Simulation summary

| Formula | Symmetry | Theory | Largest local moment [μB] | Saturation magnetic polarisation Js [T] | Energetic preference for ferromagnetism over the lowest-lying alternative ordering [meV per magnetic atom] |
|---|---|---|---|---|---|
| nickel diiodate | P2_1, no. 4 | r²SCAN+rVV10 | 1.65 | 0.00 | -1 |